Computed values

orthorhombic Cr2Se2IBr (Pmm2, #25) by r2SCAN+rVV10 => saturation magnetisation μ_0M_s 0.46 T
triclinic KNi3AlSi3O10(OH)2 (P1, #1) by r2SCAN+U => saturation magnetisation μ_0M_s 0.28 T